First-principles data

Crystal  Theory  Remark  ni(600 K) [per cm³]  ni(900 K) [per cm³]
monoclinic silicon monoarsenide  r2SCAN with spin–orbit coupling  The undoped crystal's own electrons and holes change the coefficient by 10 μV/K or more up to 10¹⁸ per cm³ at 900 K, and the second set's often at heavier doping and lower temperature too. Those values hang on the gap, and on giving electrons and holes the same relaxation time. r2SCAN usually makes a gap too narrow. HSE06 gives these bands a gap of 1.52 eV  9.7e+14  8.8e+16